Computed values

monoclinic As2Nb3P2Ta [Cm] was studied in r2SCAN meta-GGA, where its volume of the conventional unit cell (16 atoms) equals 267.4 Å³ and its volume per atom equals 16.71 Å³. trigonal Ge3S4Te2 [P3m1] was studied in r2SCAN+D3(BJ), where its cell volume V (9 atoms) equals 199.8 Å³. Within r2SCAN+rVV10, orthorhombic InNiScTe3 [Cmcm] is found to have a volume of the conventional unit cell (24 atoms) of 618.7 Å³. Within DFT (PBE), cubic strontium hafnium oxide is found to have a volume of the conventional unit cell (5 atoms) of 70.89 Å³. cubic CrTa [Pm-3m] was studied in PET-OMAD-S (machine-learned potential), where its unit cell volume (Z = 1) equals 28.63 Å³. monoclinic FeNi7 [C2/m] was studied in PET-OMat-S (machine-learned potential), where its unit cell volume equals 173.8 Å³ and its number of formula units Z equals 2. rhombohedral F8Fe3K2 [R-3] was studied in r2SCAN+U+rVV10, where its cell volume V (hexagonal axes, Z = 3) equals 615.4 Å³. stibnite-type bismuth sulphide was studied in r2SCAN+rVV10, where its unit cell volume (Z = 4) equals 501.8 Å³. β-GaInO3 was studied in PET-OMAD-S (machine-learned potential), where its unit cell volume equals 247.7 Å³ and its number of formula units Z equals 4. hexagonal As4CuLi3Sr4 [P63/mmc] was studied in r2SCAN+rVV10, where its unit cell volume (Z = 2) equals 552.5 Å³. tetragonal Ga2LaNiRh [P4/nmm] was studied in r2SCAN meta-GGA, where its cell volume V equals 179.5 Å³ and its number of formula units Z equals 2. hexagonal CuFeO5Rh2 [P-6m2] was studied in r2SCAN+U+rVV10, where its unit-cell volume (9 atoms) equals 101.1 Å³. Hf3RuGa2 [P4/mmm] was studied in DFT-LDA, where its unit cell volume equals 101.2 Å³, its number of formula units Z equals 1 and its volume per atom equals 16.87 Å³. Within HISS, monoclinic CPTa4 [C2/m] is found to have a volume of the conventional unit cell of 183.4 Å³ and a number of formula units Z of 2. MnFeNi2B3 [Pnma] was studied in r2SCAN meta-GGA, where its cell volume V equals 240.5 Å³ and its number of formula units Z equals 4. PdAg2Ga [Fmmm] was studied in DFT (PBEsol), where its unit cell volume equals 502.5 Å³, its number of atoms in the cell equals 32 and its volume per atom equals 15.70 Å³.